Calculated properties

Crystal & Space group & Method & Result & lab value \\
\hline
AuH3SBr3 & Pc & r2SCAN+rVV10 & energy above the convex hull 0.0 meV atom⁻¹; atomization energy per atom 2.53 eV/atom; DOS at the Fermi level 0.06 per eV per atom; bare electronic specific heat coefficient γ 1.20 mJ/(mol K²); density ρ 4.82 g/cm^3; formation energy with SOC -0.229 eV/atom & - \\
HfO₇RuTa & P2₁/c & PET-OMat, harmonic, at constant volume, on a structure that the potential relaxed and DFT didn't & harmonic vibrational heat capacity at T = 298 K using a machine-learning force field (MLFF) 190 J/(mol K) & - \\
BaIn₂Pd₂ & C2/m & r2SCAN & energy above the convex hull 25 meV atom⁻¹; atomization energy per atom 3.68 eV/atom; DOS at the Fermi level 0.49 per eV per atom; bare electronic specific heat coefficient γ 5.75 mJ/(mol K²); density ρ 7.62 g/cm^3 & - \\
SrYCuS3 & Pnma & r2SCAN & constant-volume heat capacity (Cv, 50 K) 39.6 J/(mol K); constant-volume heat capacity (Cv, 100 K) 88.8 J/(mol K); constant-volume heat capacity (Cv, 200 K) 127.8 J/(mol K); constant-volume heat capacity (Cv, 298 K) 139.2 J/(mol K); constant-volume heat capacity (Cv, 600 K) 147.0 J/(mol K); constant-volume heat capacity (Cv, 1000 K) 148.8 J/(mol K) & - \\
Fe₅RhTi₆ & Cmmm & r2SCAN & energy above the convex hull 10 meV atom⁻¹; atomization energy per atom 5.07 eV/atom; DOS at the Fermi level 0.44 per eV per atom; bare electronic specific heat coefficient γ 12.4 mJ/(mol K²); density ρ 6.92 g/cm^3 & - \\
NbSe₃ & P2₁/m & r2SCAN+rVV10 & energy above the convex hull 0.0 meV atom⁻¹; atomization energy per atom 4.52 eV/atom; DOS at the Fermi level 0.18 per eV per atom; bare electronic specific heat coefficient γ 1.68 mJ/(mol K²); density ρ 6.26 g/cm^3 & NbSe3 (monoclinic, Pm): density 6.406 g/cm³ \\
Co₂PdPt₅ & I4/mmm & PBEsol+DMFT & Sommerfeld coefficient γ 189.92 mJ/(mol K²) & - \\
AlRh₃Y₂ & R3̄m & r2SCAN & energy above the convex hull 24 meV atom⁻¹; atomization energy per atom 5.64 eV/atom; DOS at the Fermi level 0.42 per eV per atom; bare electronic specific heat coefficient γ 5.88 mJ/(mol K²); density ρ 8.00 g/cm^3 & - \\
Al₂S₄Zn & Fd3̄m & r2SCAN & phonon entropy at 50 K 7.7 J/(mol K); phonon entropy at 100 K 36.4 J/(mol K); phonon entropy at 200 K 105.7 J/(mol K); phonon entropy at 298 K 161.7 J/(mol K); phonon entropy at 600 K 274.4 J/(mol K); phonon entropy at 1000 K 361.9 J/(mol K) & - \\
GaS₅SnSr₂ & Cmc2₁ & r2SCAN & energy above the convex hull 66 meV atom⁻¹; atomization energy per atom 4.16 eV/atom; DOS at the Fermi level 0.39 per eV per atom; bare electronic specific heat coefficient γ 8.37 mJ/(mol K²); density ρ 4.06 g/cm^3; formation energy with SOC -1.438 eV/atom & - \\
In₆Rh₅ & Immm & r2SCAN & energy above the convex hull 6 meV atom⁻¹; atomization energy per atom 4.29 eV/atom; DOS at the Fermi level 0.39 per eV per atom; bare electronic specific heat coefficient γ 10.2 mJ/(mol K²); density ρ 10.31 g/cm^3 & - \\
TaV5Pt2 & P-4m2 & r2SCAN & energy above the convex hull 10 meV atom⁻¹; atomization energy per atom 5.81 eV/atom; DOS at the Fermi level 0.89 per eV per atom; bare electronic specific heat coefficient γ 16.72 mJ/(mol K²); density ρ 11.84 g/cm^3; formation energy with SOC -0.488 eV/atom & - \\